Simulation summary

compound	symmetry	case	functional	result
hexagonal MgTa2N3	P63/mcm	(11-20) surface plane	the study of adsorption in HSE06 (starting from r²SCAN's structures)	oxygen adsorption energy calculated with the HSE06 hybrid functional -2.806 eV
trigonal SrLaPt2Ga2	P-3m1	-	r2SCAN	unscreened free-carrier plasma energy ħω_p 4.66 eV; lowest principal unscreened plasma frequency 3.49 eV; lowest plasmon energy 12.28 eV; plasmonic figure of merit −ε′/ε″ at 633 nm 0.88; solar absorptance at zero transmittance 38 %; visible light transmission (VLT) through a 10 nm film 49 %
rhombohedral In7N2P2Sb3	R3m	-	PBEsol	average volume per atom 26 Å^3/atom
cubic Si7C	P-43m	valence-band holes	HSE06 + SOC	Seebeck coefficient S at T = 600 K and doping concentration 1e+18 cm⁻³ 63 μV K⁻¹; Seebeck coefficient S at T = 600 K and doping concentration 1e+19 cm⁻³ 309 μV K⁻¹; Seebeck coefficient S at T = 600 K and doping concentration 1e+20 cm⁻³ 211 μV K⁻¹; Seebeck coefficient S at T = 600 K and doping concentration 1e+21 cm⁻³ 79 μV K⁻¹